CrCuS3Sr [P21/m, no. 11], calculated at 600 K | r²SCAN | frequency at 50% cumulative lattice thermal conductivity for 100 nm grains 51 1/cm | frequency at 90% cumulative lattice thermal conductivity for 100 nm grains 192 1/cm
B2BaH11N [Pnma, no. 62] | r²SCAN | u_rms(N) along a at 298 K 0.163 Å | root mean square displacement (RMSD) of N along the crystallographic b axis at 298 K 0.208 Å | N c-axis RMS displacement at 298 K 0.183 Å | u_rms(H) along a at 298 K 0.242 Å | root mean square displacement (RMSD) of H along the crystallographic b axis at 298 K 0.279 Å | H c-axis RMS displacement at 298 K 0.266 Å